Simulation summary

## C15 ZrV2 in Fd-3m
B3LYP results
remark: in its own antiferromagnetic order
total spin moment per formula unit: 0.00 μB

## PrScPt2Ge2 in C2/m
SOGGA11 results
remark: another spin order may be lower
total spin moment per formula unit: 1.96 μB

## Al2 Gd1 La1 O6 in R32, No. 155
r2SCAN meta-GGA results
remark: the magnetic order is undecided
total spin moment per formula unit: 7.0 μB

## Pd13 Te2 in P-1, No. 2
r2SCAN meta-GGA results
total spin moment per formula unit: 0.00 μB

## Ba1 Mg2 P2 in P-3m1, No. 164
HSE06 hybrid DFT results
total spin moment per formula unit: 0.00 μB

## Mg1 Nb2 O6 in P3, No. 143
r2SCAN meta-GGA results
total spin moment per formula unit: 0.00 μB

## Bi1 O7 Ru1 Ta1 in P63mc, No. 186
r2SCAN+rVV10 results
total spin moment per formula unit: 0.00 μB

## Co1 Hf1 Ir1 Sc1 in F-43m, No. 216
r2SCAN meta-GGA results
total spin moment per formula unit: 1.03 μB